Simulation summary

[r²SCAN] Ca2MgAg (space group P4/mmm): absorption of a small sphere in water (400 to 700 nm) = 39 μm²/μm³, absorption of a small sphere in water (700 to 1350 nm) = 6.9 μm²/μm³
[r²SCAN+rVV10] tetragonal SrYbCd2Bi4 (space group I4mm): absorption of a small sphere in water (400 to 700 nm) = 11 μm²/μm³, absorption of a small sphere in water (700 to 1350 nm) = 6.8 μm²/μm³
[r²SCAN] Y4Pt3Ag (space group R-3m): absorption of a small sphere in water (400 to 700 nm) = 29 μm²/μm³, absorption of a small sphere in water (700 to 1350 nm) = 7.8 μm²/μm³
[r²SCAN] tetragonal BaLa2YRu (space group P4/mmm): absorption of a small sphere in water (400 to 700 nm) = 16 μm²/μm³, absorption of a small sphere in water (700 to 1350 nm) = 7.1 μm²/μm³
[r²SCAN] orthorhombic Pd2InGa5 (space group Immm): absorption of a small sphere in water (400 to 700 nm) = 11 μm²/μm³, absorption of a small sphere in water (700 to 1350 nm) = 2.8 μm²/μm³
[r²SCAN] rhombohedral Sr2Pt6GaB (space group R-3m): absorption of a small sphere in water (400 to 700 nm) = 17 μm²/μm³, absorption of a small sphere in water (700 to 1350 nm) = 3.9 μm²/μm³
[r²SCAN] tetragonal WNiIr2 (space group I4/mmm): absorption of a small sphere in water (400 to 700 nm) = 7.3 μm²/μm³, absorption of a small sphere in water (700 to 1350 nm) = 4.3 μm²/μm³
[r²SCAN+rVV10] tetragonal Zr2GeSiTe2 (space group P-4m2): absorption of a small sphere in water (400 to 700 nm) = 9.8 μm²/μm³, absorption of a small sphere in water (700 to 1350 nm) = 7.9 μm²/μm³
[r²SCAN] orthorhombic Zn2Ga3Al (space group Cmmm): absorption of a small sphere in water (400 to 700 nm) = 3.6 μm²/μm³, absorption of a small sphere in water (700 to 1350 nm) = 1.0 μm²/μm³
[r²SCAN+rVV10] trigonal La2Co3 (space group P-3m1): absorption of a small sphere in water (400 to 700 nm) = 14 μm²/μm³, absorption of a small sphere in water (700 to 1350 nm) = 4.9 μm²/μm³
[r²SCAN] rhombohedral Ti2InS (space group R3m): absorption of a small sphere in water (400 to 700 nm) = 14 μm²/μm³, absorption of a small sphere in water (700 to 1350 nm) = 4.8 μm²/μm³
[r²SCAN+rVV10] monoclinic Bi2AuSe2 (space group P21/m): absorption of a small sphere in water (400 to 700 nm) = 9.6 μm²/μm³, absorption of a small sphere in water (700 to 1350 nm) = 2.9 μm²/μm³
[r²SCAN] cubic Tm3PbC (space group Pm-3m): absorption of a small sphere in water (400 to 700 nm) = 14 μm²/μm³, absorption of a small sphere in water (700 to 1350 nm) = 4.8 μm²/μm³
[r²SCAN] orthorhombic Ti4Ru3Cu (space group Pmmm): absorption of a small sphere in water (400 to 700 nm) = 8.0 μm²/μm³, absorption of a small sphere in water (700 to 1350 nm) = 3.9 μm²/μm³
[r²SCAN] tetragonal ZrCrSi (space group I4/mmm): absorption of a small sphere in water (400 to 700 nm) = 15 μm²/μm³, absorption of a small sphere in water (700 to 1350 nm) = 5.0 μm²/μm³
[r²SCAN] ZrSnSb (space group P4/nmm): absorption of a small sphere in water (400 to 700 nm) = 8.7 μm²/μm³, absorption of a small sphere in water (700 to 1350 nm) = 5.9 μm²/μm³
[r²SCAN] La3Rh2In3 (space group C2/m): absorption of a small sphere in water (400 to 700 nm) = 18 μm²/μm³, absorption of a small sphere in water (700 to 1350 nm) = 5.7 μm²/μm³
[r²SCAN] ScCu5Ga7 (space group Imm2): absorption of a small sphere in water (400 to 700 nm) = 9.1 μm²/μm³, absorption of a small sphere in water (700 to 1350 nm) = 3.6 μm²/μm³
[r²SCAN] ScIr2Al2 (space group P4/mbm): absorption of a small sphere in water (400 to 700 nm) = 18 μm²/μm³, absorption of a small sphere in water (700 to 1350 nm) = 6.2 μm²/μm³
[r²SCAN] orthorhombic Sr3Pt2Ga3 (space group Cmcm): absorption of a small sphere in water (400 to 700 nm) = 26 μm²/μm³, absorption of a small sphere in water (700 to 1350 nm) = 7.1 μm²/μm³
[r²SCAN] rhombohedral Ni4GaAl3 (space group R3): absorption of a small sphere in water (400 to 700 nm) = 13 μm²/μm³, absorption of a small sphere in water (700 to 1350 nm) = 5.1 μm²/μm³
[r²SCAN] triclinic AgAl6 (space group P-1): absorption of a small sphere in water (400 to 700 nm) = 4.8 μm²/μm³, absorption of a small sphere in water (700 to 1350 nm) = 1.3 μm²/μm³
[r²SCAN+rVV10] monoclinic Y3PdTe2 (space group C2/m): absorption of a small sphere in water (400 to 700 nm) = 13 μm²/μm³, absorption of a small sphere in water (700 to 1350 nm) = 15 μm²/μm³
[r²SCAN] rhombohedral Ag3Al4 (space group R3m): absorption of a small sphere in water (400 to 700 nm) = 6.5 μm²/μm³, absorption of a small sphere in water (700 to 1350 nm) = 1.6 μm²/μm³
[r²SCAN] cubic MoCrMn4 (space group F-43m): absorption of a small sphere in water (400 to 700 nm) = 10 μm²/μm³, absorption of a small sphere in water (700 to 1350 nm) = 3.6 μm²/μm³
[r²SCAN] Hf3Ga2Al2 (space group Immm): absorption of a small sphere in water (400 to 700 nm) = 12 μm²/μm³, absorption of a small sphere in water (700 to 1350 nm) = 5.4 μm²/μm³
[r²SCAN] orthorhombic Ba3Pd2Sn7 (space group Cmmm): absorption of a small sphere in water (400 to 700 nm) = 21 μm²/μm³, absorption of a small sphere in water (700 to 1350 nm) = 5.9 μm²/μm³
[r²SCAN] tetragonal Ni4Rh3Zn (space group I4/mmm): absorption of a small sphere in water (400 to 700 nm) = 12 μm²/μm³, absorption of a small sphere in water (700 to 1350 nm) = 2.5 μm²/μm³
[r²SCAN] tetragonal Ba2MgZn4Sn3 (space group P-4m2): absorption of a small sphere in water (400 to 700 nm) = 12 μm²/μm³, absorption of a small sphere in water (700 to 1350 nm) = 5.3 μm²/μm³
[r²SCAN] hexagonal CaRhIn (space group P-62m): absorption of a small sphere in water (400 to 700 nm) = 20 μm²/μm³, absorption of a small sphere in water (700 to 1350 nm) = 4.9 μm²/μm³
[r²SCAN] AgZnGa (space group I4mm): absorption of a small sphere in water (400 to 700 nm) = 9.1 μm²/μm³, absorption of a small sphere in water (700 to 1350 nm) = 2.5 μm²/μm³
[r²SCAN] Ti2MoNi9 (space group P4/mmm): absorption of a small sphere in water (400 to 700 nm) = 7.3 μm²/μm³, absorption of a small sphere in water (700 to 1350 nm) = 2.2 μm²/μm³